[r2SCAN] tetragonal CaY2Pd3 (P4/mmm): average interband ε₂ between 800 and 2500 nm = 17
[r2SCAN] Zr2Pd3In (P-3m1): average interband ε₂ between 800 and 2500 nm = 40
[r2SCAN] orthorhombic SrPtAuAl5 (Imm2): average interband ε₂ between 800 and 2500 nm = 26
[r2SCAN] tetragonal Ti3PdC (I4/mcm): average interband ε₂ between 800 and 2500 nm = 30